Calculated properties

Crystal	Space group	Method	Remark	Net magnetic moment [μB per formula unit]
U2TlSe6	Immm	DFT-PBEsol	doubtful: the k-mesh, or the interpolation on it, may be too coarse; other calculations of this phase find no net moment	3.50
samarium hafnium tantalum oxide SmHfTaO6	#19	DFT-HSE06	4f moments left out	0.00
lead bismuth fluoride PbBi2F8	#12	r2SCAN+rVV10	-	0.00
scacchite (MnCl2)	#166	B3LYP	it relaxed far from the starting structure; in its own antiferromagnetic order	0.00
L12 LuPt3	Pm-3m	LAK	-	0.00
titanium yttrium scandium oxide Ti2YScO6	#156	DFT-r2SCAN	another spin order may be lower	2.0
TaVOs4Ga2	P4/mmm	DFT-PBE	-	0.00